DFT results

Within HSE06 + spin-orbit coupling, GaAs/GaAs0.875P0.125 on AlP(001) is found to have a conduction band offset ΔEc (positive if lower in GaAs) of 0.052 eV, a valence band offset ΔEv (positive if lower in GaAs0.875P0.125) of 0.080 eV, a computed energy gap of GaAs of 1.470 eV and a computed energy gap of GaAs0.875P0.125 of 1.602 eV. the GaAs0.5Sb0.5–AlAs0.5Sb0.5 heterointerface grown on GaAs0.5Sb0.5(001) was studied in HSE06 + spin-orbit coupling, where its conduction band offset ΔEc (positive if lower in GaAs0.5Sb0.5) equals 0.372 eV, its valence band offset ΔEv (positive if lower in AlAs0.5Sb0.5) equals 0.441 eV, its computed energy gap of GaAs0.5Sb0.5 equals 0.754 eV and its computed energy gap of AlAs0.5Sb0.5 equals 1.57 eV. the Al0.1875Ga0.8125N–Al0.0625Ga0.9375N heterointerface grown on GaN(0001) was studied in HSE06 + spin-orbit coupling, where its conduction band offset ΔEc (positive if lower in Al0.1875Ga0.8125N) equals -0.131 eV, its computed energy gap of Al0.1875Ga0.8125N equals 3.572 eV and its computed energy gap of Al0.0625Ga0.9375N equals 3.346 eV. In the lab, the interface of Ge with ZnSe shows a conduction band offset of 0.51 eV (ZnSe's edge is the higher, average of several measurements, amorphous and crystalline Ge, photoemission). ZnSe/Ge on Cd0.3125Mg0.6875S(110) was studied in HSE06 + spin-orbit coupling (remark: this method failed a lab check: barrier for electrons), where its conduction band offset ΔEc (positive if lower in ZnSe) equals -0.130 eV. Within HSE06 + spin-orbit coupling, MgS0.5Te0.5/MgS0.5Se0.5 on InP(001) is found to have a conduction band offset ΔEc (positive if lower in MgS0.5Te0.5) of -0.228 eV, a valence band offset ΔEv (positive if lower in MgS0.5Se0.5) of 1.30 eV, a computed energy gap of MgS0.5Te0.5 of 2.71 eV and a computed energy gap of MgS0.5Se0.5 of 3.79 eV. Within HSE06 + spin-orbit coupling, the Si0.875Ge0.0625Sn0.0625–Si0.59375Ge0.40625 heterointerface grown on Ge(001) is found to have a conduction band offset ΔEc (positive if lower in Si0.875Ge0.0625Sn0.0625) of 0.150 eV, a valence band offset ΔEv (positive if lower in Si0.59375Ge0.40625) of -0.128 eV, a computed energy gap of Si0.875Ge0.0625Sn0.0625 of 0.592 eV and a computed energy gap of Si0.59375Ge0.40625 of 0.614 eV. Within HSE06 + spin-orbit coupling, the Hg0.25Mg0.75S–Zn0.4375Cd0.5625S0.75Te0.25 heterointerface grown on GaAs(110) is found to have a conduction band offset ΔEc (positive if lower in Hg0.25Mg0.75S) of -0.0327 eV, a valence band offset ΔEv (positive if lower in Zn0.4375Cd0.5625S0.75Te0.25) of -1.16 eV, a computed energy gap of Hg0.25Mg0.75S of 2.89 eV and a computed energy gap of Zn0.4375Cd0.5625S0.75Te0.25 of 1.70 eV. Within HSE06 + spin-orbit coupling, the In0.25Al0.75Sb–GaSb heterointerface grown on GaSb(001) is found to have a conduction band offset ΔEc (positive if lower in In0.25Al0.75Sb) of -0.432 eV, a valence band offset ΔEv (positive if lower in GaSb) of -0.241 eV, a computed energy gap of In0.25Al0.75Sb of 1.262 eV and a computed energy gap of GaSb of 0.589 eV.